DFT results

With DFT (PBEsol), we obtain for rhombohedral perovskite BiAlO<sub>3</sub> a volume of the conventional unit cell (hexagonal axes) of 329.1 Å³, a number of formula units Z of 6 and a volume per atom of 10.97 Å³.
With DFT (PBEsol), we obtain for NiAu<sub>5</sub>In<sub>4</sub> (C2/m) a volume of the conventional unit cell (20 atoms) of 398.1 Å³.